Computed values

- (110) CuHg₂GaS₄ surface (I4̄, tetragonal), terminated by half a plane of CuHg, with S beneath, from the bulk band edges: HSE06 hybrid DFT surface ionization potential 6.59 eV